SrIBr2 in C2/m / r2SCAN+rVV10 / Vzz(Sr): 1.40 ×10²¹ V/m² / Sr-site field-gradient asymmetry parameter: 0.25 / absolute value of the nuclear quadrupole coupling constant of strontium: 10.3 MHz / highest Sr NQR frequency: 1.71 MHz / Vzz(I): 133 ×10²¹ V/m² / I-site field-gradient asymmetry parameter: 0.11
GaAl2P3 in Imm2 / PET-MAD-S 1.6 (machine-learned potential) / Hill shear modulus: 48.09 GPa / Hill-averaged Young's modulus: 120.1 GPa / Poisson's ratio (Hill): 0.249 / hardness (Vickers, empirical estimate): 7.262 GPa / polycrystalline longitudinal sound velocity: 7.002 km s⁻¹ / transverse sound velocity vt of the polycrystalline aggregate: 4.049 km s⁻¹
TlCaUBr6 in P-31c / HSE06 / highest U on-site moment magnitude within atom-centered spheres: 2.79 μB
β-BBO / HSE06 / calculated Eg (direct): 6.68 eV